compound, symmetry, theory, result
Sc₆TeSe₅, C2/m, r²SCAN, C44 62.4 GPa; C55 63.2 GPa; C66 39.8 GPa; C15 -27.2 GPa; C25 27.0 GPa; C35 0.4 GPa
LiVO2(IO3)2, P21/c, r²SCAN, C44 37.0 GPa; C55 38.9 GPa; C66 27.9 GPa; C15 15.0 GPa; C25 4.0 GPa; C35 9.9 GPa
Na₂O₂ (sodium peroxide), P6̄2m, r²SCAN, C11 109 GPa; C12 38.1 GPa; C13 27.0 GPa; C33 115 GPa; C44 30.8 GPa
SrFePdAl₅, Imm2, r²SCAN, C44 42.8 GPa; C55 48.6 GPa; C66 59.5 GPa
ScPd₄Ga₂Al, R3̄m, r²SCAN, C11 224 GPa; C12 122 GPa; C13 110 GPa; C33 189 GPa; C44 32.0 GPa; C14 -17.1 GPa
Ca₂Au₃Bi, Pmm2, r²SCAN, C44 22.5 GPa; C55 15.1 GPa; C66 21.4 GPa
SrNb₂O₆ (strontium metaniobate), Pbam, r²SCAN, C44 54.0 GPa; C55 73.6 GPa; C66 66.6 GPa
LaZn11, I41/amd, r²SCAN, C11 174 GPa; C12 49.6 GPa; C13 50.7 GPa; C33 176 GPa; C44 53.0 GPa; C66 57.2 GPa
ScMoCr₄, F4̄3m, r²SCAN, C11 303 GPa; C12 173 GPa; C44 86.4 GPa
Sr₂BiV₃O₁₁, P1̄, r²SCAN, C44 25.8 GPa; C55 28.1 GPa; C66 23.1 GPa; C14 1.1 GPa; C15 -3.8 GPa; C16 -1.9 GPa
ZnIn2Te4, I-4, r2SCAN+rVV10, C11 46.3 GPa; C12 25.5 GPa; C13 23.9 GPa; C33 45.5 GPa; C44 23.7 GPa; C66 26.5 GPa
Ni₈SiP₂, Immm, r²SCAN, C11 318 GPa; C12 168 GPa; C13 192 GPa; C22 303 GPa; C23 164 GPa; C33 270 GPa
BaNb2O6, C2221, r²SCAN, C44 42.3 GPa; C55 59.4 GPa; C66 58.8 GPa
Ba3Rh4Zn2, C2/m, r²SCAN, C44 17.3 GPa; C55 18.6 GPa; C66 13.4 GPa; C15 -8.1 GPa; C25 9.3 GPa; C35 5.6 GPa
LaMg₉Ga₃, C2/m, r²SCAN, C11 92.7 GPa; C12 25.1 GPa; C13 25.0 GPa; C22 90.8 GPa; C23 28.0 GPa; C33 92.0 GPa
CoBO₃, R3̄c, r2SCAN+U, C11 551 GPa; C12 148 GPa; C13 126 GPa; C33 334 GPa; C44 149 GPa; C14 42.9 GPa
C14 PrMn2, P63/mmc, r²SCAN, C11 90.4 GPa; C12 25.1 GPa; C13 26.2 GPa; C33 100 GPa; C44 35.3 GPa
La₄IrAsTe₂, P2/m, r2SCAN+rVV10, C55 42.8 GPa; C15 -17.9 GPa; C25 13.7 GPa; C35 -4.5 GPa
Sc₅NbRu₆, Immm, r²SCAN, C44 59.0 GPa; C55 104 GPa; C66 58.5 GPa
Fr2AsOF5, I4mm, r²SCAN, C11 24.9 GPa; C12 13.8 GPa; C13 14.1 GPa; C33 25.1 GPa; C44 6.2 GPa; C66 5.6 GPa
TbNiAl4, Cmcm, r²SCAN, C44 56.9 GPa; C55 90.0 GPa; C66 74.2 GPa
SrAl₃Ge₃, R3̄, r²SCAN, C15 -10.6 GPa
La₃Y₁₃O₂₄, C2, r²SCAN, C11 224 GPa; C12 106 GPa; C13 89.7 GPa; C22 206 GPa; C23 110 GPa; C33 228 GPa
BaNiGa₃, Cmcm, r²SCAN, C11 86.3 GPa; C12 51.2 GPa; C13 31.5 GPa; C22 101 GPa; C23 52.0 GPa; C33 86.5 GPa
Zr₃Nb₂Ga₃, P6₃/mcm, r²SCAN, C11 254 GPa; C12 97.0 GPa; C13 71.8 GPa; C33 242 GPa; C44 78.4 GPa
Hf6Co16Ge7, Fm-3m, r²SCAN, C11 336 GPa; C12 113 GPa; C44 105 GPa
La₂PdScO₆, C2/m, r²SCAN, C46 -20.5 GPa
V₃Ga₂C, P4₁32, r²SCAN, C11 357 GPa; C12 130 GPa; C44 133 GPa
Ba₂YCoO₅, P2₁/c, r2SCAN+U, C44 50.6 GPa; C55 29.7 GPa; C66 40.7 GPa; C15 27.9 GPa; C25 7.1 GPa; C35 10.2 GPa
La₄Ni₃Ag, Pmm2, r²SCAN, C44 18.3 GPa; C55 11.6 GPa; C66 16.3 GPa
ordered YSb₀.₂As₀.₈, I4/m, r2SCAN+rVV10, C16 19.6 GPa
Ca₂Pd₅P₂, P4/mmm, r²SCAN, C11 171 GPa; C12 82.1 GPa; C13 96.8 GPa; C33 178 GPa; C44 62.7 GPa; C66 47.4 GPa